Simulation summary

## Sr$_{2}$Pt$_{3}$InAl$_{4}$ (P$\bar{4}$m2)
r2SCAN results
product of resistivity and electron mean free path along the least favourable axis: 35.5 ×10⁻¹⁶ Ω m²